LiCo2Se2 [P-3m1] by r²SCAN => unit cell volume (5 atoms) 88.10 Å³
Rb₃PuO₄(OH)₂·H₂O [P2₁/c, no. 14] by r²SCAN => cell volume V (60 atoms) 870.0 Å³
Fe₅GeNi₆ [Immm, no. 71] by r²SCAN => volume of the conventional unit cell (24 atoms) 271.8 Å³
PdPtRb₄Se₄ [C2/m, no. 12] by r²SCAN => volume of the unit cell 591.1 Å³, number of atoms in the cell 20, volume per atom 29.56 Å³
molybdenum diphosphide [Pa3̄, no. 205] by SevenNet-l3i5 (machine-learned potential) => unit cell volume (12 atoms) 211.5 Å³
BiCuO₃ [R3c, no. 161] by r2SCAN+U => unit cell volume (hexagonal axes, 30 atoms) 353.1 Å³
CrMnSi4 [P2] by r²SCAN => volume of the conventional unit cell (18 atoms) 208.1 Å³, volume per atom 11.56 Å³
Pd₃Se₂Tl₂ [R3̄m, no. 166] by r²SCAN => unit cell volume (hexagonal axes, Z = 3) 446.7 Å³
HgSbTeI [Cm] by HSE => unit cell volume (8 atoms) 296.1 Å³
Cl₃₆MnNa₁₈V₅ [P2, no. 3] by HSE => conventional cell volume (60 atoms) 1568 Å³
As₂Cs₂SSe₄Te [P1, no. 1] by r²SCAN => unit cell volume 364.1 Å³, number of formula units Z 1, volume per atom 36.41 Å³
tetragonal potassium azide by GGA-PBEsol => volume of the unit cell (Z = 4) 258.9 Å³, volume per atom 16.18 Å³
S₂SnTi [P6₃/mmc, no. 194] by r²SCAN => cell volume V 168.4 Å³, number of formula units Z 2, volume per atom 21.05 Å³
K3TaNb2O9 [Cmmm] by MACE-MPA-0 (machine-learned potential) => unit cell volume 397.9 Å³, number of atoms in the cell 30, volume per atom 13.26 Å³
MoTe3O9 [P31c] by GGA-PBEsol => conventional cell volume (52 atoms) 717.1 Å³
Cr₄NbSc [F4̄3m, no. 216] by DFT-LDA => volume of the conventional unit cell (24 atoms) 321.8 Å³
ordered Sn₂Ge₀.₅Si₀.₅C [Pm, no. 6] by r²SCAN => unit-cell volume 180.0 Å³, number of atoms in the cell 8
GeSiTa [P4/mmm, no. 123] by SevenNet-l3i5 (machine-learned potential) => unit cell volume (Z = 2) 92.60 Å³, volume per atom 15.43 Å³
P₂PtY [I4̄m2, no. 119] by r2SCAN+rVV10 => volume of the conventional unit cell 147.2 Å³, number of formula units Z 2, volume per atom 18.40 Å³
MnO₄TiZn [Imma, no. 74] by r2SCAN+U => unit-cell volume (28 atoms) 313.6 Å³
ScGe2SbSe5 [Cm] by HSE12+SOC => unit-cell volume (18 atoms) 468.4 Å³
D022 TaAl3 [I4/mmm] by GGA-PBEsol => volume of the conventional unit cell (8 atoms) 124.6 Å³
Ag₃AuNi₆Sn₂ [P3m1, no. 156] by N12 => unit cell volume (12 atoms) 188.4 Å³
Ge₂Se₂SnTe [P3m1, no. 156] by GGA-PBE => volume of the unit cell (Z = 1) 159.5 Å³
PtSi₄Ta [Amm2, no. 38] by GGA-PBEsol => cell volume 172.5 Å³, number of formula units Z 2
RhCoPtAl3 [Immm] by GGA-PBEsol => cell volume V (24 atoms) 312.9 Å³
BaCo₂Si₂ [I4/mmm, no. 139] by SevenNet-l3i5 (machine-learned potential) => volume of the conventional unit cell (Z = 2) 188.9 Å³
B₂Ni₅O₁₀Zr [Pmc2₁, no. 26] by r2SCAN+U => volume of the conventional unit cell (Z = 2) 356.8 Å³
TiTc2Ga [P4/mmm] by r²SCAN => conventional cell volume 58.28 Å³, number of formula units Z 1, volume per atom 14.57 Å³
Be₂O₇Si₂Sr [Pmn2₁, no. 31] by r²SCAN => unit cell volume 255.6 Å³, number of atoms in the cell 24
SrMg4Te5 [P213] by r2SCAN+rVV10 => unit cell volume 1345 Å³, number of atoms in the cell 40
B33 PtZr by GGA-PBEsol => volume of the conventional unit cell (Z = 4) 149.4 Å³